Calculated properties

| Compound | Space group | System | Method | Remark | Result |
|---|---|---|---|---|---|
| ordered CdSnAs$_{0.5}$P$_{1.5}$ | No. 5 | at a temperature of 300 K | r2SCAN+rVV10 | - | lattice thermal conductivity 12 W/m·K; k$_L$ (no isotope scattering) 12 W/m·K; lattice thermal conductivity κ$_L$ for 100 nm grains 4.2 W/m·K; thermal diffusivity of the lattice 8.1 mm²/s; volumetric heat capacity at constant volume 1.47 MJ/(m³ K); heat-capacity-weighted anharmonic phonon linewidth as a percentage of frequency 0.87 |
| Nd4N2Te3 | Pnma | at 600 K | r2SCAN+rVV10 | - | κ$_{ph}$ ∥ a 0.58 W/m·K; b-axis lattice thermal conductivity 1.0 W/m·K; κ$_L$,c 0.63 W/m·K |
| La$_3$WO$_9$B | No. 173 | at a temperature of 300 K | r²SCAN | - | lattice thermal conductivity 1.3 W/m·K; k$_L$ (no isotope scattering) 1.3 W/m·K; lattice thermal conductivity κ$_L$ for 100 nm grains 1.1 W/m·K; thermal diffusivity of the lattice 0.56 mm²/s; volumetric heat capacity at constant volume 2.27 MJ/(m³ K); heat-capacity-weighted anharmonic phonon linewidth as a percentage of frequency 4.2 |
| Cs2CdTe2 | Ibam | at 300 K | r2SCAN+rVV10 | - | κ$_{ph}$ ∥ a 0.51 W/m·K; b-axis lattice thermal conductivity 0.41 W/m·K; κ$_L$,c 0.96 W/m·K |
| epsilon-Fe$_3$Ge | - | at a temperature of 600 K | r²SCAN | metallic, and in good metals electrons carry most of the heat; by PBEsol, their part is 39 W/(m K) at 300 K; the lattice part leaves out scattering by electrons, so may be too high | κ$_{ph}$ ∥ a 2.0 W/m·K; b-axis lattice thermal conductivity 2.0 W/m·K; κ$_L$,c 3.2 W/m·K |
| CoZnMg$_6$O$_8$ | No. 123 | at a temperature of 300 K | r2SCAN+U | - | κ$_{ph}$ ∥ a 27 W/m·K; b-axis lattice thermal conductivity 27 W/m·K; κ$_L$,c 21 W/m·K |
| alpha-Na$_3$PO$_4$ | - | at a temperature of 300 K | r²SCAN | - | lattice thermal conductivity 1.0 W/m·K; k$_L$ (no isotope scattering) 1.0 W/m·K; lattice thermal conductivity κ$_L$ for 100 nm grains 1.0 W/m·K; thermal diffusivity of the lattice 0.40 mm²/s; volumetric heat capacity at constant volume 2.52 MJ/(m³ K) |
| RbI$_3$ | No. 62 | at a temperature of 300 K | r2SCAN+rVV10 | - | lattice thermal conductivity 0.27 W/m·K; k$_L$ (no isotope scattering) 0.27 W/m·K; lattice thermal conductivity κ$_L$ for 100 nm grains 0.25 W/m·K; thermal diffusivity of the lattice 0.28 mm²/s; volumetric heat capacity at constant volume 0.96 MJ/(m³ K); heat-capacity-weighted anharmonic phonon linewidth as a percentage of frequency 6.4 |
| AuRbO$_2$ | No. 63 | at a temperature of 600 K | r²SCAN | - | lattice thermal conductivity 2.1 W/m·K; k$_L$ (no isotope scattering) 2.1 W/m·K; lattice thermal conductivity κ$_L$ for 100 nm grains 2.0 W/m·K; thermal diffusivity of the lattice 1.2 mm²/s; volumetric heat capacity at constant volume 1.81 MJ/(m³ K); heat-capacity-weighted anharmonic phonon linewidth as a percentage of frequency 7.2 |
| Ba4CaTe5 | R-3m | at 600 K | r2SCAN+rVV10 | - | lattice thermal conductivity 1.8 W/m·K; k$_L$ (no isotope scattering) 1.8 W/m·K; lattice thermal conductivity κ$_L$ for 100 nm grains 1.5 W/m·K; thermal diffusivity of the lattice 1.8 mm²/s; volumetric heat capacity at constant volume 1.01 MJ/(m³ K); heat-capacity-weighted anharmonic phonon linewidth as a percentage of frequency 3.2 |
| SnZnTeO$_6$ | No. 150 | at a temperature of 600 K | r²SCAN | - | lattice thermal conductivity 2.8 W/m·K; k$_L$ (no isotope scattering) 2.9 W/m·K; lattice thermal conductivity κ$_L$ for 100 nm grains 2.3 W/m·K; thermal diffusivity of the lattice 0.86 mm²/s; volumetric heat capacity at constant volume 3.28 MJ/(m³ K); heat-capacity-weighted anharmonic phonon linewidth as a percentage of frequency 3.3 |
| ScSbO$_4$ | No. 14 | at a temperature of 600 K | r²SCAN | - | κ$_{ph}$ ∥ a 9.3 W/m·K; b-axis lattice thermal conductivity 9.2 W/m·K; κ$_L$,c 11 W/m·K |